First-principles data

* Br<sub>2</sub>ISc (#12), +2.4% biaxial strain parallel to (001): HSE06+D3 longest I–X distance (X = first-shell neighbor) 2.896 Å, relative change in the (001) interplanar spacing -1.050 %
* Sr4GeTeI2 (P2/m), -3% uniaxial strain along [100]: DFT (r2SCAN) longest I–X distance (X = first-shell neighbor) 3.694 Å, average lateral strain 0.804 %